First-principles data

With DFT (PBEsol), we obtain for PrScSb (space group #139) a volume of the conventional unit cell (Z = 4) of 319.3 Å³.